DFT (r2SCAN) predicts that AgHf₄In₃ [I4/mmm, No. 139] has an elastic constant (C11) of 160 GPa, an elastic constant (C12) of 83.3 GPa, an elastic constant (C13) of 87.0 GPa, an elastic constant (C33) of 157 GPa, an elastic constant (C44) of 78.3 GPa and an elastic constant (C66) of 36.0 GPa.
DFT (r2SCAN) predicts that Ca3FeN3 [P63/m] has a formation energy of -0.93 eV/atom.
DFT (r2SCAN) gives Ag2Ga4Al3 [C2/m] a volume of 17.9 Å³/atom.
DFT (r2SCAN) predicts that AlNb₃O₂₄P₆ [R3, No. 146] (remark: signs depend on the cell's orientation) has a piezoelectric strain coefficient (d11) of 0.0 pC/N, a piezoelectric strain coefficient (d14) of -1.3 pC/N, a piezoelectric strain coefficient (d15) of 1.0 pC/N, a piezoelectric strain coefficient (d22) of 0.4 pC/N, a piezoelectric strain coefficient (d31) of 0.5 pC/N and a piezoelectric strain coefficient (d33) of -2.3 pC/N.
HSE06 with spin–orbit coupling predicts that the junction between Al₀.₉₃₇₅In₀.₀₆₂₅As and Ga₀.₈₁₂₅Al₀.₁₈₇₅As, coherently strained to (001)-oriented AlP₀.₈₁₂₅Sb₀.₁₈₇₅ has an electron barrier from the first layer into the second of 0.158 eV, a hole barrier from the first layer into the second of -0.405 eV, a computed first layer's gap of 1.836 eV and a computed second layer's gap of 1.589 eV.
DFT (r2SCAN) gives Fe₂Hf₄Sn₅ [P2/m, No. 10] an electrons per atom (filled shells, Hf 5d) of 3.2, a band centre from the Fermi level (filled shells, Hf 5d) of -2.57 eV, an electrons per atom (filled shells, Fe 3d) of 6.9, a band centre from the Fermi level (filled shells, Fe 3d) of -1.93 eV, an electrons per atom (filled shells, Sn 5s) of 1.4 and a band centre from the Fermi level (filled shells, Sn 5s) of -7.96 eV.
DFT (r2SCAN) gives Sr3Al2O6 [C2/c] a density of 4.34 g/cm³, an energy above competing phases of 48 meV/atom and a cohesive energy of 5.86 eV/atom.
DFT (r2SCAN) predicts that GaLa₂Pt₃Zn₄ [P4̄m2, No. 115] has a plasma frequency of 4.39 eV, a rms Fermi velocity of 5.43 ×10⁵ m/s, a resistivity times mean free path of 14.6 ×10⁻¹⁶ Ω m², a lowest plasma frequency of 2.80 eV, a highest plasma frequency of 5.00 eV and a resistivity times mean free path along best axis of 11.2 ×10⁻¹⁶ Ω m².
DFT (r2SCAN) gives ordered Hf₀.₅Zr₀.₅Si₂ [Amm2, No. 38] an elastic constant (C11) of 299 GPa, an elastic constant (C12) of 91.2 GPa, an elastic constant (C13) of 70.8 GPa, an elastic constant (C22) of 254 GPa, an elastic constant (C23) of 78.4 GPa and an elastic constant (C33) of 190 GPa.
hybrid DFT (HSE06) gives C₄LaN₈RbSi [I4̄, No. 82] a computed band gap of 5.63 eV.
Boltzmann equation in r2SCAN+rVV10 predicts that Pb₄Se₅Sr [R3̄m, No. 166] has a share of the lattice thermal conductivity that is tunnelling between modes at 300 K by the Boltzmann equation in r2SCAN of 32.21 %, a ratio of the best direction's lattice thermal conductivity to the worst's at 300 K by the Boltzmann equation in r2SCAN of 1.07, a lattice thermal conductivity in its worst direction at 300 K by the Boltzmann equation in r2SCAN of 0.94 W/(m K), a mean width of the phonons, as a share of their frequency, at 300 K by the Boltzmann equation in r2SCAN of 6.85 % and a mean lattice thermal conductivity at 300 K by the Boltzmann equation in r2SCAN of 0.99 W/(m K).
RPBE gives the (101̄1) facet of Ag₅Pd₃ [R3̄m, No. 166] an adsorption energy of O by RPBE of 1.72 eV.
DFT (LDA) predicts that Sc substituting for Sr (site 3 of 5) in Sr5Ca3Si4 [Pm] (1 in 10) has a computed widest gap near the Fermi level of 0.244 eV and a computed gap between filled and empty levels of 0.000 eV.
PBEsol+DMFT at 600 K with a fixed double counting, paramagnetic predicts that DyNiZn [Pnma, No. 62] (double counting: fixed, bands: pbesol, kelvin: 600) (remark: 4f levels left out; 4f moments left out) has a paramagnet's gap by DMFT of 0.0 eV, a mass enhancement by DMFT of 1.08, an electronic heat capacity coefficient γ by DMFT, per formula unit of 4.5 mJ/(mol K²), a paramagnet's largest lasting local moment along one axis by DMFT of 0.03 μB and a largest instantaneous local moment along one axis by DMFT of 0.96 μB.
DFT (PBEsol) predicts that the (101̄0) facet of InPd₄Sc₂Y [R3̄m, No. 166] (slab thickness = 5.4 Å) has a work function of 3.52 eV.
r2SCAN+rVV10 gives BeTe [R-3m] (at 300 K) a frequency below which heat is carried (50%) of 57 cm-1 and a frequency below which heat is carried (90%) of 104 cm-1.
r2SCAN+U predicts that Ra3MnTa2O9 [P-3m1] has a mean electron effective mass of 1.20 m_e.
DFT (PBEsol) predicts that AgCd2AlTe4 [I-42m] (at 4.5 GPa) has a volume of 29.5 Å³/atom.
DFT (r2SCAN) gives FeNiY₂ [Amm2, No. 38] an elastic constant (C44) of 38.9 GPa, an elastic constant (C55) of 35.5 GPa and an elastic constant (C66) of 40.9 GPa.
DFT (r2SCAN) gives Pd3AgZn4 [Pmmm] a nearest neighbours (Pd–Zn) of 2.60 Å and a nearest neighbours (Ag–Zn) of 2.65 Å.
DFT (r2SCAN) predicts that CaMgPtSn [Amm2, No. 38] has a field gradient Vzz (Mg) of 1.66 ×10²¹ V/m², a field gradient's asymmetry (Mg) of 0.82, a quadrupole coupling size (Mg) of 8.00 MHz, a highest NQR line (Mg) of 2.18 MHz, a field gradient Vzz (Sn) of -7.73 ×10²¹ V/m² and a field gradient's asymmetry (Sn) of 0.17.
DFT (r2SCAN) gives Cu₂Hf₃Ru [P4/mmm, No. 123] a bulk modulus of 159 GPa.
r2SCAN+rVV10 with HSE06 band edges gives cubic SrZrO₃(100) deposited on tetragonal Sr₂TiO₄(001) a valence offset (film less substrate) of 0.398 eV and a conduction offset (film less substrate) of 1.71 eV.
hybrid DFT (HSE06) gives HfMn₂Se₆ [C2/m, No. 12] a computed least direct gap of 0.63 eV.